In4Te3Se (space group P2/c, #13)
functional: r²SCAN+rVV10
energy above the convex hull: 68 meV atom⁻¹
atomisation energy per atom: 3.02 eV per atom
density of states at the Fermi energy: 0.46 per eV per atom
Sommerfeld parameter γ from the bare DOS at EF: 8.72 mJ/(mol K²)
theoretical density: 6.73 g cm⁻³
ΔEf with SOC: -0.419 eV per atom